First-principles data

formula	space group	functional	E(VB) − E(VB−1) [eV]
SrMg2As2O8	P-1, triclinic	DFT-r2SCAN	0.01